Computed values

r²SCAN run on RhCeSi₃ [I4mm, No. 107], (101) facet, terminated by Ce over Si finished: E_vac − EF = 2.08 eV
r²SCAN run on ordered Mg₀.₇₅Hg₀.₂₅ [Pm3̄m, No. 221], (211) facet finished: E_vac − EF = 3.76 eV
r²SCAN run on hexagonal tungsten disilicide, (101̄0) facet, terminated by a half layer of Si over Si finished: E_vac − EF = 4.56 eV [observed: WSi2 (I4/mmm): work function 4.62 eV]
r²SCAN run on Li2PtSb [F-43m], (100) surface, ending in LiSb over LiPt finished: E_vac − EF = 3.98 eV
r²SCAN run on AlFeCo₂ [Fm3̄m, No. 225], (111) facet, terminated by Co over Fe finished: E_vac − EF = 3.97 eV
MVS run on NbHf₂C₃ [I4/mmm, No. 139], (001) facet, film thickness 20.4 Å finished: E_vac − EF = 3.47 eV
r²SCAN run on CdRh₂Si [P4/mmm, No. 123], (103) facet finished: E_vac − EF = 4.52 eV
r²SCAN run on Y5Mg4Al [P4/mmm], (001) surface, ending in Mg over Y, Mg, Y, Mg, Y and Al finished: E_vac − EF = 3.46 eV
HSE run on CuAuYMg, thin film exposing the (110) face, ca. 7 Å thick finished: E_vac − EF = 3.23 eV
r²SCAN run on ReWNb₄B₄ [P4/m, No. 83], (211) facet finished: E_vac − EF = 4.16 eV
r²SCAN run on RhRu [P3̄m1, No. 164], (0001) facet, film thickness 17.1 Å finished: E_vac − EF = 5.06 eV
HSE run on Co₂Sc₇Se₂ [Imm2, No. 44], (010) facet, film thickness 13.8 Å finished: E_vac − EF = 3.66 eV
r2SCAN+rVV10 run on GaMn₃Hf₂ [P6₃/mmc, No. 194], (101̄0) facet, film thickness 12.7 Å finished: E_vac − EF = 4.29 eV
r²SCAN run on Hf₄C₃As [P6₃/mmc, No. 194], (101̄2) facet finished: E_vac − EF = 3.62 eV
HSE run on Zn₂Pt₃ [R3̄m, No. 166], (101̄1) facet, film thickness 4.8 Å finished: E_vac − EF = 4.80 eV
r²SCAN run on GaZn₂Rh₄Hf [P4/mmm, No. 123], (101) facet, terminated by a half layer of Zn over Rh finished: E_vac − EF = 4.35 eV
r²SCAN run on Al₈Cr₄La [I4/mmm, No. 139], (101) facet, terminated by a half layer of Al over LaCr₂Al₂ finished: E_vac − EF = 3.72 eV
r²SCAN run on Ni₅Ba₂Ge₄ [C2/m, No. 12], (001) facet, terminated by Ba over Ge finished: E_vac − EF = 2.03 eV
r²SCAN run on Ir₃Fe [Pm3̄m, No. 221], (100) facet, terminated by FeIr over 2 Ir finished: E_vac − EF = 5.10 eV
r2SCAN+rVV10 run on B1 zirconium nitride, (100) facet finished: E_vac − EF = 2.19 eV [observed: ZrN (Fm-3m): work function 3.9 eV]
r2SCAN+rVV10 run on Zr₃Si [P4₂/n, No. 86], (210) facet finished: E_vac − EF = 3.69 eV
r²SCAN run on TaIr8 [I4/mmm], (411) surface finished: E_vac − EF = 5.09 eV
r²SCAN run on B2 BeRh, (110) facet finished: E_vac − EF = 4.89 eV
r²SCAN run on Zr2Sb [I4/mmm], (100) surface, 6.1 Å film finished: E_vac − EF = 3.56 eV